formula & symmetry & system & method & remark & result \\
\hline
Pd$_3$Bi$_2$Sb$_2$ (palladium bismuth antimonide) & C2/m, no. 12 & - & r2SCAN meta-GGA & - & resistivity times mean free path along worst axis 17.3 ×10⁻¹⁶ Ω m² \\
Cs$_2$KCdF$_5$ (cesium potassium cadmium fluoride) & Immm, no. 71 & - & HSE06 hybrid DFT & - & calculated least direct gap 6.31 eV; calculated band gap with spin-orbit coupling 6.08 eV \\
MgY$_2$GeC & P4/mmm, no. 123 & - & r2SCAN meta-GGA & - & band centre from the Fermi level (filled shells, C 2p) -2.24 eV \\
Ba$_2$LaTaSe$_6$ (barium lanthanum tantalum selenide) & R$\bar{3}$, no. 148 & - & r2SCAN meta-GGA & without LO-TO splitting & highest zone-center phonon frequency 250 cm⁻¹ \\
AuSr$_2$O$_2$Br & R$\bar{3}$m, no. 166 & - & BLYP & - & elastic constant C33 74.50 GPa; elastic constant C44 12.42 GPa; Poisson's ratio (Hill average) 0.327; longitudinal speed of sound in a polycrystal 3.484 km/s; transverse speed of sound in a polycrystal 1.768 km/s; elastic Debye temperature 202.2 K \\
Zr$_5$ZnSi$_3$ (zirconium zinc silicide) & P6$_3$/mcm, no. 193 & - & r2SCAN meta-GGA & - & mean interband ε2 from 800 to 2500 nm 27 \\
Pb$_4$VO$_8$B & P2$_1$/c, no. 14 & - & r2SCAN meta-GGA & - & electrons per atom (filled shells, B 2p) 1.0; band centre from the valence band top (filled shells, B 2p) -4.51 eV; electrons per atom (filled shells, O 2p) 4.9; band centre from the valence band top (filled shells, O 2p) -2.61 eV \\
ZnHfO$_3$ (zinc hafnium oxide) & R3c, no. 161 & - & DFT (PBEsol) & - & elastic constant C13 121.5 GPa; elastic constant C33 247.9 GPa; elastic constant C44 76.48 GPa; Poisson's ratio (Hill average) 0.314; longitudinal speed of sound in a polycrystal 5.780 km/s; transverse speed of sound in a polycrystal 3.013 km/s \\
KInSe$_2$ (potassium indium selenide) & I4/mcm, no. 140 & (211) facet & r2SCAN meta-GGA & - & surface energy 0.33 J/m² \\
Ca$_2$Cu$_2$ZrS$_5$ (calcium copper zirconium sulfide) & C2/m, no. 12 & - & r2SCAN meta-GGA & - & elastic constant (C46) 7.5 GPa \\
Rb$_4$LaCe$_3$Se$_8$ (rubidium lanthanum cerium selenide) & R$\bar{3}$m, no. 166 & - & r²SCAN+rVV10 & - & volume 33.1 Å³ per atom \\
Ba2YCoO5 & P21/c & - & r²SCAN+U & - & energy above hull 2 meV/atom; density 5.59 g/cm³ \\
La$_4$ZrN$_5$ (lanthanum zirconium nitride) & I4, no. 79 & - & r2SCAN meta-GGA & - & elastic constant (C11) 240 GPa; elastic constant (C12) 90.6 GPa; elastic constant (C13) 81.8 GPa; elastic constant (C33) 171 GPa; elastic constant (C44) 69.3 GPa; elastic constant (C66) 82.4 GPa \\
SmNiSb (samarium nickel antimonide) & F$\bar{4}$3m, no. 216 & - & r2SCAN meta-GGA & - & volume 22.0 Å³ per atom \\
Mg3Pb3Cu4In4 & C2/m & C2/m order with 100% unlike pairs & DFT (PBEsol) & - & lattice constant a 6.236 Å; lattice constant b 6.130 Å; lattice constant c 15.36 Å; density 8.085 g/cm³; mean distance to the nearest neighbour 2.858 Å; β of the conventional cell 99.87 ° \\
HfAg$_2$TeO$_6$ & R3, no. 146 & - & HSE06 hybrid DFT & - & calculated least direct gap 2.40 eV; calculated band gap with spin-orbit coupling 2.31 eV; calculated least direct gap with spin-orbit coupling 2.35 eV \\